When Cd2SrO3 (cadmium strontium oxide) (space group P-3m1) is calculated with mBEEF, the unit cell volume is 87.71 Å³ and the number of atoms in the cell is 6.
We ran DFT-PBEsol on Ag2CuSbSe4 (space group I-42m) and found that its unit cell volume (16 atoms) is 400.1 Å³.
We ran DFT (r2SCAN) on CdZn3SSe3 (space group P3m1) and found that its cell volume V is 186.8 Å³ and its number of formula units Z is 1.
When Ga2CrNpO8 (gallium chromium neptunium oxide) (space group Cmmm) is calculated with DFT (r2SCAN), the unit cell volume (Z = 2) is 258.7 Å³.
When YPd5Al2 intermetallic (space group I4/mmm) is calculated with DFT-PBEsol, the cell volume V (16 atoms) is 246.5 Å³.
We ran DFT-PBE on BaSrZrSnO6 (space group I-4) and found that its unit cell volume (20 atoms) is 288.3 Å³.
When AgSe2NbO7 (space group Cmcm) is calculated with LDA+U, the cell volume is 568.1 Å³, the number of atoms in the cell is 44 and the volume per atom is 12.91 Å³.
We ran DFT (r2SCAN) on PtZn4 intermetallic (space group Cm) and found that its cell volume (30 atoms) is 437.1 Å³.
We ran r2SCAN+rVV10 on CuNb3O8 (space group C2/m) and found that its cell volume V (24 atoms) is 391.2 Å³.
When Fe4S3 (iron sulfide) (space group R3c) is calculated with r2SCAN+rVV10, the conventional cell volume (hexagonal axes, 42 atoms) is 709.0 Å³.
We ran DFT (r2SCAN) on SrAlSnH (strontium aluminum tin hydride) (space group P3m1) and found that its unit-cell volume is 89.56 Å³, its number of atoms in the cell is 4 and its volume per atom is 22.39 Å³.
When MgMn3Te6 (magnesium manganese telluride) (space group P-31c) is calculated with DFT (r2SCAN), the unit cell volume is 548.8 Å³, the number of atoms in the cell is 20 and the volume per atom is 27.44 Å³.
When Mn3HgSeSTe2 (space group P3m1) is calculated with MACE-MPA-0 (machine-learned potential), the conventional cell volume is 238.4 Å³ and the number of formula units Z is 1.
We ran DFT (r2SCAN) on Ti4InGa intermetallic (space group C2/m) (remark: doubtful: it relaxed to a cell whose proportions differ from the given one's by over 8%) and found that its unit cell volume is 207.3 Å³ and its number of formula units Z is 2.
We ran DFT (r2SCAN) on Sc2Hf3BN4 (space group C2/m) and found that its cell volume (20 atoms) is 239.6 Å³.
When Ta5VIrSb (tantalum vanadium iridium antimonide) (space group Pmm2) is calculated with DFT (r2SCAN), the unit-cell volume (Z = 1) is 137.4 Å³.
When Ti2ZnAl intermetallic (space group I4/mmm) is calculated with MACE-MPA-0 (machine-learned potential), the conventional cell volume (Z = 2) is 126.8 Å³ and the volume per atom is 15.85 Å³.
We ran PET-OMat-S (machine-learned potential) on PbF2 (space group Fm-3m) and found that its cell volume (12 atoms) is 215.4 Å³.
We ran DFT-PBEsol on LaAuOS (space group Cmme) and found that its unit cell volume (Z = 4) is 300.4 Å³ and its volume per atom is 18.78 Å³.
We ran MS0 on BaHfAs2O8 (space group P-3) and found that its unit cell volume (Z = 1) is 189.4 Å³.
We ran DFT (r2SCAN) on Li4Ge5O12 (space group C2/c) and found that its volume of the unit cell (Z = 4) is 808.1 Å³.
When Y2Th (space group R-3m) is calculated with DFT (r2SCAN), the unit-cell volume (hexagonal axes) is 292.2 Å³ and the number of formula units Z is 3.
We ran DFT (r2SCAN) on augelite (Al2(PO4)(OH)3) and found that its cell volume V (Z = 4) is 495.0 Å³.
When CdZn3Hg2S5Se (space group Cm) is calculated with r2SCANh+SOC, the unit cell volume is 547.2 Å³, the number of formula units Z is 2 and the volume per atom is 22.80 Å³.
We ran DFT (r2SCAN) on ScPdAs (scandium palladium arsenide) (space group F-43m) and found that its cell volume V (12 atoms) is 226.5 Å³ and its volume per atom is 18.87 Å³.
When CaH2 (space group Fm-3m) is calculated with DFT (r2SCAN), the conventional cell volume (12 atoms) is 158.6 Å³ and the volume per atom is 13.22 Å³.
We ran DFT (r2SCAN) on LiHfRhSn intermetallic (space group F-43m) and found that its volume of the conventional unit cell (Z = 4) is 263.0 Å³.
When NaIrS2 (sodium iridium sulfide) (space group P-3m1) is calculated with DFT (r2SCAN), the cell volume V (4 atoms) is 71.80 Å³ and the volume per atom is 17.95 Å³.
When Na3TmHg2Pb2 intermetallic (space group Pn-3m) is calculated with DFT (r2SCAN), the unit cell volume (Z = 2) is 401.1 Å³ and the volume per atom is 25.07 Å³.
We ran DFT (r2SCAN) on Ta6NbGa intermetallic (space group Pm-3) and found that its cell volume V (8 atoms) is 142.1 Å³.
When K3PS4 (space group I-42m) is calculated with PET-MAD-S 1.6+D3(BJ) (machine-learned potential), the cell volume is 525.3 Å³ and the number of formula units Z is 2.
We ran DFT-PBEsol on RbNdS2 (rubidium neodymium sulfide) (space group R-3m) and found that its cell volume (hexagonal axes, 12 atoms) is 336.1 Å³.